DFT results

CAM-B3LYP run on LaFeF₆ in Fm-3m, No. 225, -0.8% (110) biaxial strain finished: computed band-gap energy = 8.48 eV